First-principles data

compound; symmetry; method; result
MnCo₄Ru; Amm2; SevenNet-l3i5 (machine-learned potential); "unit cell volume 136.0 Å³; number of formula units Z 2"
Sn₂GeN₄; P2₁/m; PET-MAD-S 1.6+D3(BJ) (machine-learned potential); "unit-cell volume 211.9 Å³; number of atoms in the cell 14"
ScAgCuAl; F-43m; hybrid DFT (HSE06); "unit cell volume 263.5 Å³; number of atoms in the cell 16"
Tl₃SbS₃; R3m; MACE-MPA-0 (machine-learned potential); "volume of the unit cell (hexagonal axes) 635.4 Å³; number of formula units Z 3"
Nb₃MoW; Cmcm; DFT-PBEsol; "conventional cell volume 332.0 Å³; number of formula units Z 4"
In₃SiTe₂; P3̄m1; DFT (r2SCAN); "unit cell volume 162.5 Å³; number of formula units Z 1"
YAg₅; C2/m; DFT (r2SCAN); cell volume (Z = 2) 231.5 Å³
GaHfP₂F; P6̄m2; PET-MAD-S 1.6 (machine-learned potential); volume of the conventional unit cell (5 atoms) 93.80 Å³
ordered Sn₀.₅Ge₀.₅; I4̄m2; PBEsol+SOC; unit-cell volume (4 atoms) 90.86 Å³
VWPd2; Cmmm; DFT-PBEsol; cell volume V (Z = 2) 114.3 Å³
Al₆As₅Sb; Pmm2; DFT-PBEsol; "unit-cell volume 285.7 Å³; number of atoms in the cell 12; volume per atom 23.81 Å³"
ordered Sn₀.₂₅Si₀.₂₅Ge₀.₅; R3m; AM05; "volume of the conventional unit cell (hexagonal axes, 12 atoms) 303.7 Å³; volume per atom 25.31 Å³"
LiBa₄B₃N₆; Im3̄m; PET-OMAD-S (machine-learned potential); volume of the unit cell (28 atoms) 473.7 Å³
ScTiN₂; R3̄m; DFT (r2SCAN); volume of the unit cell (hexagonal axes, 12 atoms) 123.6 Å³
Hg₂OS; Cm; SevenNet-l3i5 (machine-learned potential); "volume of the unit cell (Z = 4) 360.4 Å³; volume per atom 22.53 Å³"
Na₂SiN₂; Ibam; DFT (r2SCAN); "unit cell volume 247.8 Å³; number of atoms in the cell 20"
BaRh₂Sn; R3̄m; DFT (r2SCAN); cell volume V (hexagonal axes, Z = 3) 303.1 Å³
potassium trifluoroberyllate (KBeF₃); Cmc2₁; r²SCAN+rVV10; "cell volume 279.8 Å³; number of formula units Z 4"
olivine LFP; -; r²SCAN+U; "volume of the conventional unit cell (28 atoms) 290.6 Å³; volume per atom 10.38 Å³"
BaRhSi; P4/nmm; optB86b-vdW; volume of the conventional unit cell (6 atoms) 162.4 Å³
Pt4Ga3I; P4/mmm; r²SCAN+rVV10; volume of the conventional unit cell (Z = 1) 160.7 Å³
alpha-tin tungstate; -; DFT (r2SCAN); "unit cell volume 330.7 Å³; number of formula units Z 4"
Na2PbSe2O8; R-3m; DFT-PBEsol; "unit cell volume (hexagonal axes) 534.4 Å³; number of atoms in the cell 39"
MoW₃Cr₉; R3m; r²SCAN+rVV10; "unit cell volume (hexagonal axes) 497.9 Å³; number of atoms in the cell 39"